Calculations on Ra2NpO10P2 (C2/m, No. 12) with r²SCAN yield a total magnetic moment of 1.00 μB per formula unit.

With r²SCAN, we obtain for PtK2Br4 (P4/mmm, No. 123) a total spin moment of 0.00 μB/formula unit.

Calculations on MoCoN2 (P63/mmc, No. 194) with r²SCAN (remark: other calculations of this phase find no net moment) yield a total magnetic moment of 2.99 μB per formula unit.

With r2SCAN+rVV10, we obtain for PbSrO2 (Cm, No. 8) a magnetic moment of 0.00 μB/formula unit.

With r2SCAN+rVV10, we obtain for Cs2RbErO3 (C2/m) (remark: 4f moments left out) a net magnetic moment of 0.00 μB/formula unit.

With r²SCAN, we obtain for AlFeLuO4 (Cm, No. 8) (remark: another spin order may be lower) a net magnetic moment of 4.00 μB/formula unit.

Calculations on AuRhNb6 (Pm-3, No. 200) with PBE yield a magnetic moment of 0.00 μB per formula unit.

Calculations on FeNi (P-6m2, No. 187) with PBEsol yield a net magnetic moment of 3.04 μB per formula unit.